First-principles data

Antisite Ba on the In sublattice in trigonal GaInBaF6 (P3m1) (at the allowed chemical potentials that minimize its formation energy) was studied in r²SCAN with HSE06 band edges, where its formation energy (charge +1, Fermi level at VBM) equals -1.66 eV, its formation energy (charge 0, Fermi level at VBM) equals 1.57 eV and its formation energy (charge -1, Fermi level at VBM) equals 4.94 eV. a Sn (100) contact to 1L-ZrS2 was studied in r²SCAN+rVV10, where its rigid work of separation equals 0.470 J/m2, its vertical separation dz at the interface equals 3.066 angstrom, its contact work function equals 4.168 eV and its vacuum-level shift ΔE_vac upon sheet adsorption equals 1.115 eV. Within r²SCAN, tetragonal PdRuTi2 (P4/mmm) is found to have a titanium electric field gradient (Vzz) of 1.25 ×10²¹ V/m², an asymmetry parameter η of the Ti EFG tensor of 0.61, a Ti quadrupolar coupling magnitude of 7.45 MHz, a highest-frequency Ti NQR line of 1.53 MHz, a ruthenium electric field gradient (Vzz) of -3.68 ×10²¹ V/m² and an asymmetry parameter η of the Ru EFG tensor of 0.00. Within r²SCAN, tetragonal ZnSrBaN2 (I4mm) is found to have a vibrational frequency with the highest IR intensity of 235 cm⁻¹, an IIR of the strongest band of 1220 km/mol, a total integrated IR intensity of 4539 km/mol and a maximum polar LO phonon wavenumber of 761 cm⁻¹. Within r²SCAN, Mg5PtIn (P4/mmm) is found to have an unscreened plasma frequency of 6.02 eV, a root-mean-square Fermi velocity of 9.29 ×10⁵ m/s, a bulk resistivity × electron mean free path of 13.2 ×10⁻¹⁶ Ω m², a smallest principal plasma frequency of 5.61 eV, a largest principal value of ωp of 6.22 eV and a resistivity scaling figure of merit ρλ for the best axis of 12.4 ×10⁻¹⁶ Ω m². triclinic C14H20Cl2N4O4 (P-1) was studied in r²SCAN+rVV10 shifted to the HSE06 gap, where its direct optical absorption onset E_onset at 1 μm⁻¹ equals 3.74 eV, its calculated E_onset − Eg equals 0.05 eV, its direct optical absorption onset E_onset at 10 μm⁻¹ equals 3.74 eV, its direct absorption coefficient at 589 nm equals 0.00 per μm and its ideal solar cell efficiency for a 0.5 μm thick absorber with direct absorption only equals 0.4 %. tetragonal AlZnCuAgSe4 (I-4) was studied in r²SCAN, where its E_f equals -0.59 eV atom⁻¹. Within r²SCAN+U, rhombohedral CrCoLa2O6 (R-3) is found to have a magnetic moment of 0.30 μ_B/atom.